DFT results

## Cl1 O1 Ti1 (Pmmn)
B3LYP results
remark: it relaxed far from the starting structure; in its own antiferromagnetic order
total magnetic moment per formula unit: 0.00 μB

## TiVS2Se2 (P-3m1)
HSE06+D3(BJ) results
remark: another spin order may be lower
net moment: 1.03 μB/formula unit